With anisotropic Eliashberg theory in r2SCAN, we obtain for alpha-ThSi2-type LaSi$_{2}$ a r2SCAN superconducting critical temperature from the anisotropic Eliashberg equations with any spin–orbit coupling (SOC) correction applied of 1.9 K.
With r²SCAN, we obtain for La$_{3}$MgRh$_{8}$ in #160 a CIE L* of 81, a CIE a* of 2, a b* (CIELAB color) of 6 and a C* of 6.
Calculations on Y5Al in C2/m with r²SCAN yield an elastic constant C$_{44}$ of 42.4 GPa, an elastic constant C$_{55}$ of 24.4 GPa, an elastic constant C$_{66}$ of 38.1 GPa, an elastic constant C$_{15}$ of -6.7 GPa, an elastic constant C$_{25}$ of -6.2 GPa and an elastic constant C$_{35}$ of 11.3 GPa.
Calculations on Ga$_{3}$AlSb$_{2}$As$_{2}$ in #42 with PBEsol (remark: without LO-TO splitting) yield a top zone-centre optical mode of 328 1/cm.
With r²SCAN, we obtain for CaCu$_{2}$Sn$_{2}$ in #12 a maximum phonon wavenumber of 228 1/cm, a mean vibrational frequency of 131 1/cm, a first-moment Debye temperature of 252 K, a largest gap in the vibrational density of states (VDOS) of 0 1/cm, a zero-point energy of 24.4 meV/atom and a specific heat at constant volume at 298 K of 0.297 J g⁻¹ K⁻¹.
Calculations on W$_{2}$NCl$_{9}$ in #14 with r2SCAN+rVV10 yield a number of electrons in occupied 5d states per W atom of 3.6, a mean energy of the filled tungsten 5d states measured from the valence band edge of -3.55 eV, a number of electrons in occupied 2p states per N atom of 3.7, a mean energy of the filled nitrogen 2p states measured from the valence band edge of -2.94 eV, a number of electrons in occupied 3p states per Cl atom of 5.2 and a mean energy of the filled chlorine 3p states measured from the valence band edge of -1.83 eV.
Calculations on a self-trapped hole in orthorhombic-I ZrO2 in Pbca with r²SCAN yield a polaron binding energy of 0.59 eV, a level energy relative to the VBM (E − E$_{VBM}$) of 1.63 eV, a structural distortion energy ΔE$_{dist}$ of 1.04 eV and a hopping barrier of 0.07 eV.
Calculations on Hg$_{2}$GeSiAs$_{4}$ in #82 with r2SCAN+rVV10 yield a u$_{rms}$ of As along c at 298 K of 0.121 Å and an As RMS displacement ⊥ c at 298 K of 0.107 Å.
With r²SCAN, we obtain for Au$_{2}$In$_{3}$Al in #115 a mean atomic volume of 22.2 Å^3/atom.
Calculations on C$_\text{P}$ in orthorhombic SiP (at (0, 0.11, 0.35), Wyckoff 4a) with r2SCAN+rVV10 with HSE06 band edges yield an acceptor ionization energy (0/-) of 0.91 eV and a (0/-) level's depth below the conduction band minimum of 0.97 eV.
Calculations on RbKFe$_{2}$Se$_{4}$ in #5 with r2SCAN+rVV10 yield a magnetization M of 0.00 μB/atom.
With r2SCAN+rVV10, we obtain for C$_{16}$H$_{14}$Cl$_{2}$Cu$_{2}$N$_{2}$O$_{2}$ in #14 a mean Bader charge on nitrogen atoms of -1.33 e, a mean Bader charge on hydrogen atoms of 0.10 e, a mean Bader charge on copper atoms of 0.80 e, a mean Bader charge on carbon atoms of 0.21 e, a mean Bader charge on oxygen atoms of -1.18 e and a mean Bader charge on chlorine atoms of -0.67 e.